With PBEsol, we obtain for Mg4MnSe4Te (I-4, #82) (remark: another spin order may be lower) a net moment per formula unit of 5.0 μB.

With r2SCAN, we obtain for the Ca-Pt-Sn compound CaPtSn (F-43m, #216) a net moment per formula unit of 0.00 μB.

With HSEsol, we obtain for In8As7NS32 (I-4, #82) a net moment per formula unit of 0.00 μB.

Calculations on rubidium nickel telluride (RbNi2Te2) (I4/mmm, #139) with r2SCAN+rVV10 (remark: the magnetic order is undecided) yield a net moment per formula unit of 1.48 μB.

With r2SCAN, we obtain for yttrium rhodium silicide (YRh6Si4) (P-6m2, #187) a net moment per formula unit of 0.00 μB.

With TM, we obtain for AlB2-type CrB2 (P6/mmm, #191) (remark: other calculations of this phase find no net moment) a net moment per formula unit of 1.54 μB.

Calculations on manganese phosphide (Mn2P) (P4/nmm, #129) with HSE06 (remark: not the ground state) yield a net moment per formula unit of 8.82 μB.

Calculations on palladium chromium telluride (PdCrTe4) (P2/m, #10) with r2SCAN+rVV10 yield a net moment per formula unit of 0.00 μB.

With r2SCAN, we obtain for molybdenum silver carbide (Mo6AgC) (P4/nmm, #129) a net moment per formula unit of 0.00 μB.

Calculations on Y2InSn3 (Cmmm) with r2SCAN yield a net moment per formula unit of 0.00 μB.

Calculations on sodium manganese plutonium chloride (NaMnPuCl6) (P-31c, #163) with r2SCAN+U yield a net moment per formula unit of 0.00 μB.

With r2SCAN, we obtain for ThBN (Cmcm, #63) a net moment per formula unit of 0.00 μB.